Crystal, Space group, Functional, Result
N8Si5Sn, R-3m, PBEsol, conventional cell volume (hexagonal axes) 382.2 Å³; number of formula units Z 3; volume per atom 9.100 Å³
CeCu2Li2Si2, R-3m, r²SCAN+rVV10, "conventional cell volume (hexagonal axes, 21 atoms) 340.4 Å³"